First-principles data

PbGe7 (P3m1) by PET-OMat-S (machine-learned potential) → unit cell volume (8 atoms) 209.9 Å³
MnIr2 (Cmcm) by r²SCAN (remark: not the ground state; doubtful) → volume of the unit cell 156.3 Å³, number of formula units Z 4
NiAuAl2 (R3m) by GGA-PBEsol → unit-cell volume (hexagonal axes) 176.1 Å³, number of atoms in the cell 12
ScInCd2Al2O8 (Pm) by r²SCAN → unit-cell volume (Z = 1) 168.3 Å³, volume per atom 12.02 Å³